Computed values

[r²SCAN] monoclinic LaMg₃Ru in P2₁/m: plasma frequency = 2.73 eV, rms Fermi velocity = 3.44 ×10⁵ m/s, resistivity times mean free path = 25.1 ×10⁻¹⁶ Ω m², lowest plasma frequency = 2.23 eV, highest plasma frequency = 3.01 eV, resistivity times mean free path along best axis = 21.2 ×10⁻¹⁶ Ω m²
[r²SCAN] Y2Cu2SnSi in P-6m2: plasma frequency = 2.91 eV, rms Fermi velocity = 4.45 ×10⁵ m/s, resistivity times mean free path = 30.1 ×10⁻¹⁶ Ω m², lowest plasma frequency = 1.66 eV, highest plasma frequency = 3.36 eV, resistivity times mean free path along best axis = 22.3 ×10⁻¹⁶ Ω m²
[r²SCAN] monoclinic Mg₅Pt₃ in C2/m: plasma frequency = 4.48 eV, rms Fermi velocity = 6.58 ×10⁵ m/s, resistivity times mean free path = 17.3 ×10⁻¹⁶ Ω m², lowest plasma frequency = 4.31 eV, highest plasma frequency = 4.77 eV, resistivity times mean free path along best axis = 15.5 ×10⁻¹⁶ Ω m²
[r²SCAN] YFeRuB2 in I-4m2: plasma frequency = 4.11 eV, rms Fermi velocity = 4.15 ×10⁵ m/s, resistivity times mean free path = 14.1 ×10⁻¹⁶ Ω m², lowest plasma frequency = 4.01 eV, highest plasma frequency = 4.16 eV, resistivity times mean free path along best axis = 13.0 ×10⁻¹⁶ Ω m²
[r²SCAN] hexagonal AsRuTi in P6̄2m: plasma frequency = 2.56 eV, rms Fermi velocity = 1.85 ×10⁵ m/s, resistivity times mean free path = 15.5 ×10⁻¹⁶ Ω m², lowest plasma frequency = 1.74 eV, highest plasma frequency = 3.68 eV, resistivity times mean free path along best axis = 7.66 ×10⁻¹⁶ Ω m²
[r²SCAN] monoclinic H₂O₇P₂Yb in C2/c: plasma frequency = 0.49 eV, rms Fermi velocity = 1.44 ×10⁵ m/s, resistivity times mean free path = 611 ×10⁻¹⁶ Ω m², lowest plasma frequency = 0.49 eV, highest plasma frequency = 0.50 eV, resistivity times mean free path along best axis = 598 ×10⁻¹⁶ Ω m²
[r2SCAN+rVV10] tetragonal Pd₅SbSe₂ in I4/mmm: plasma frequency = 3.99 eV, rms Fermi velocity = 4.52 ×10⁵ m/s, resistivity times mean free path = 14.4 ×10⁻¹⁶ Ω m², lowest plasma frequency = 2.43 eV, highest plasma frequency = 4.57 eV, resistivity times mean free path along best axis = 11.0 ×10⁻¹⁶ Ω m²
[r²SCAN] SrIrGa5 in P4/mmm: plasma frequency = 4.94 eV, rms Fermi velocity = 7.85 ×10⁵ m/s, resistivity times mean free path = 16.5 ×10⁻¹⁶ Ω m², lowest plasma frequency = 4.56 eV, highest plasma frequency = 5.12 eV, resistivity times mean free path along best axis = 15.1 ×10⁻¹⁶ Ω m²
[r²SCAN] orthorhombic Rh₅V in Cmmm: plasma frequency = 5.48 eV, rms Fermi velocity = 4.66 ×10⁵ m/s, resistivity times mean free path = 8.33 ×10⁻¹⁶ Ω m², lowest plasma frequency = 4.56 eV, highest plasma frequency = 6.08 eV, resistivity times mean free path along best axis = 6.82 ×10⁻¹⁶ Ω m²
[r²SCAN] Y2AuB2 in Cmmm: plasma frequency = 5.42 eV, rms Fermi velocity = 5.50 ×10⁵ m/s, resistivity times mean free path = 10.1 ×10⁻¹⁶ Ω m², lowest plasma frequency = 4.21 eV, highest plasma frequency = 6.92 eV, resistivity times mean free path along best axis = 6.44 ×10⁻¹⁶ Ω m²
[r²SCAN] cubic MgNi₂Sc in Fm3̄m: plasma frequency = 6.36 eV, rms Fermi velocity = 5.71 ×10⁵ m/s, resistivity times mean free path = 7.35 ×10⁻¹⁶ Ω m²
[r²SCAN] monoclinic AlSn₃Sr₂ in Cm: plasma frequency = 3.20 eV, rms Fermi velocity = 5.26 ×10⁵ m/s, resistivity times mean free path = 27.2 ×10⁻¹⁶ Ω m², lowest plasma frequency = 2.70 eV, highest plasma frequency = 3.89 eV, resistivity times mean free path along best axis = 20.0 ×10⁻¹⁶ Ω m²
[r²SCAN] monoclinic Fe₄Ni₅Pt in C2/m: plasma frequency = 5.56 eV, rms Fermi velocity = 4.74 ×10⁵ m/s, resistivity times mean free path = 10.8 ×10⁻¹⁶ Ω m², lowest plasma frequency = 5.31 eV, highest plasma frequency = 5.84 eV, resistivity times mean free path along best axis = 9.86 ×10⁻¹⁶ Ω m²
[r²SCAN] hexagonal Tc₂Th in P6₃/mmc: plasma frequency = 3.72 eV, rms Fermi velocity = 3.76 ×10⁵ m/s, resistivity times mean free path = 14.0 ×10⁻¹⁶ Ω m², lowest plasma frequency = 2.46 eV, highest plasma frequency = 4.22 eV, resistivity times mean free path along best axis = 11.3 ×10⁻¹⁶ Ω m²
[r²SCAN] orthorhombic GeMoTi in Pnma: plasma frequency = 3.16 eV, rms Fermi velocity = 3.70 ×10⁵ m/s, resistivity times mean free path = 19.4 ×10⁻¹⁶ Ω m², lowest plasma frequency = 2.83 eV, highest plasma frequency = 3.37 eV, resistivity times mean free path along best axis = 17.1 ×10⁻¹⁶ Ω m²
[r²SCAN] monoclinic Ni₂Sc₂Zn in C2/c: plasma frequency = 3.19 eV, rms Fermi velocity = 3.09 ×10⁵ m/s, resistivity times mean free path = 16.3 ×10⁻¹⁶ Ω m², lowest plasma frequency = 2.56 eV, highest plasma frequency = 3.61 eV, resistivity times mean free path along best axis = 13.7 ×10⁻¹⁶ Ω m²